When Ge1 Mg2 O4 in Pbam, No. 55 is calculated with rigid-ion Morse (force field), the cell volume is 138.8 Å³ and the number of formula units Z is 2.

When N6 Nb5 Ta1 in R32, No. 155 is calculated with OFR2, the cell volume (hexagonal axes) is 387.4 Å³ and the number of atoms in the cell is 36.

When Ba4 Bi2 S1 in I4/mmm, No. 139 is calculated with r2SCAN+D4, the cell volume is 624.0 Å³, the number of formula units Z is 2 and the volume per atom is 44.57 Å³.

When HfRhPdZn in F-43m is calculated with r2SCAN, the cell volume (Z = 4) is 249.3 Å³ and the volume per atom is 15.58 Å³.

We ran r2SCAN on Cl6 Ge1 Mg1 Na2 in R3, No. 146 and found that its cell volume (hexagonal axes, 30 atoms) is 713.4 Å³.

We ran r2SCAN+rVV10 on B1 P2 Rb3 in C2/c, No. 15 and found that its cell volume is 762.7 Å³ and its number of atoms in the cell is 24.

We ran r2SCAN+rVV10 on Fe1 P3 Ru1 in Pmn2₁, No. 31 and found that its cell volume is 527.2 Å³ and its number of atoms in the cell is 40.

We ran r2SCAN+rVV10 on As3 Cs3 Ru2 in P2₁/m, No. 11 and found that its cell volume is 464.2 Å³, its number of formula units Z is 2 and its volume per atom is 29.01 Å³.

We ran SevenNet-0 (machine-learned potential) on As1 B2 N1 in R3m, No. 160 (remark: doubtful: it relaxed to a cell whose proportions differ from the given one's by over 8%) and found that its cell volume (hexagonal axes, 12 atoms) is 112.0 Å³ and its volume per atom is 9.330 Å³.

When PdTiO2 in Pmma is calculated with r2SCAN+U, the cell volume (32 atoms) is 400.6 Å³ and the volume per atom is 12.52 Å³.

When rock-salt InN in Fm-3m is calculated with LDA, the cell volume (8 atoms) is 97.18 Å³.

When C1 In1 Nb1 Ta1 in P3̄m1, No. 164 is calculated with SevenNet-l3i5 (machine-learned potential), the cell volume (Z = 2) is 127.9 Å³.

We ran LDA on Kr in Fm3̄m, No. 225 and found that its cell volume is 151.4 Å³ and its number of atoms in the cell is 4.

When Fe5Te4 in P4mm is calculated with r2SCAN, the cell volume is 205.6 Å³ and the number of formula units Z is 1.

When F1 N2 Rb2 in C2/m, No. 12 is calculated with HSE06, the cell volume is 222.0 Å³, the number of atoms in the cell is 10 and the volume per atom is 22.20 Å³.

When Ca3 Cl8 Pb1 in R3̄m, No. 166 is calculated with r2SCAN+rVV10, the cell volume (hexagonal axes, Z = 3) is 1007 Å³.